First-principles data

Formula; Space group; System; Theory; Result
MgZrO3; R3c; -; HSE; lattice thermal conductivity along the most conductive direction at 300 K from the Boltzmann transport equation with HSE06 11.11 W/(m·K)
AgCdRbTe2; Pnma; temperature: 300; HSE06+D3; "lattice thermal conductivity along the most conductive direction at 300 K from the Boltzmann transport equation with HSE06 0.77 W/(m·K); mean lattice contribution to the thermal conductivity at 300 K with all elements monoisotopic (Boltzmann equation, HSE06) 0.67 W/(m·K); fractional four-phonon scattering rate Γ4/Γ_tot of heat-carrying phonons at 300 K from the HSE06 Boltzmann transport equation (BTE) 10.3 %; thermal-conductivity-weighted median phonon mean free path at 300 K from HSE06 BTE calculations 18.9 nm; κL along a at 300 K (HSE06, BTE) 0.58 W/(m·K); lattice thermal conductivity κb at 300 K from HSE06 BTE calculations 0.77 W/(m·K)"